First-principles data

crystal, space group, case, theory, remark, result
Ca2CeH8 (calcium cerium hydride), Immm, -, r2SCAN, -, shortest H–H distance 2.14 Å; minimum cerium–hydrogen bond distance d_min 2.24 Å; minimum calcium–hydrogen bond distance d_min 2.27 Å
Ti12Pt2Au4C9 (titanium platinum gold carbide), R-3m, -, r2SCAN, -, ΔHf -0.85 eV atom⁻¹
intermetallic ZrPdAgAl, F-43m, -, r2SCAN, -, aluminum 3p occupation number per atom 2.6; normalized first moment of the occupied Al 3p projected density of states about EF -2.89 eV
intermetallic Ca2MgCu2, Immm, -, r2SCAN, "metallic, and in good metals electrons carry most of the heat", Pugh's ductility index (B/G) 2.33; longitudinal speed of sound 4.44 km s⁻¹; shear sound velocity 2.32 km s⁻¹; average sound velocity 2.60 km s⁻¹; θD 272 K; minimum lattice contribution to the thermal conductivity 0.63 W/mK
"cubic SrO(100) on a rhombohedral KPrO2(0001) substrate, lattice match 2", -, -, r2SCAN+rVV10, -, interface separation energy 0.264 J m⁻²; shortest interatomic distance across the interface 2.75 Å; potential step due to the interface dipole 0.675 eV
intermetallic LaYPdAg, Amm2, -, r2SCAN, -, K0 68 GPa
intermetallic VW3, P4/mmm, -, r2SCAN, -, electrical resistivity at 300 K 4.4 micro-ohm cm
intermetallic Ni2CuGa, Fm-3m, -, r2SCAN, -, interband part of Im ε(ω) at a photon energy of 3 eV 8.1; interband part of Im ε(ω) at a photon energy of 5 eV 6.3
La3NbO7 (lanthanum niobium oxide), Cmcm, free holes, r2SCAN+SOC, -, 900 K Seebeck coefficient when doped to 1e+18 carriers per cubic centimeter 763 μV K⁻¹; 900 K Seebeck coefficient when doped to 1e+19 carriers per cubic centimeter 565 μV K⁻¹; 900 K Seebeck coefficient when doped to 1e+20 carriers per cubic centimeter 368 μV K⁻¹; 900 K Seebeck coefficient when doped to 1e+21 carriers per cubic centimeter 177 μV K⁻¹
Cd1 Pb3 S2 Se2, R3m, +1.2% shear strain between [11-20] and [1-100], PET-MAD-S 1.6 (machine-learned potential), -, lowest zone-center optical phonon frequency (negative if imaginary) 35.70 cm-1
LiEuO2 (lithium europium oxide), Pnma, -, r2SCAN, -, average Bader volume per Li atom 3.2 Å³; average Bader volume per Eu atom 15.5 Å³; average Bader volume per O atom 16.9 Å³
F6 N1 O2 Pt1, Cmmm, -, r2SCAN+D3(BJ), -, power reflection coefficient at 589 nm 15.37 %; refractive index at a wavelength of 589 nm 2.195; imaginary part of the refractive index at 589 nm 0.409; refractive index at a wavelength of 193 nm 1.945; imaginary part of the refractive index at 193 nm 0.537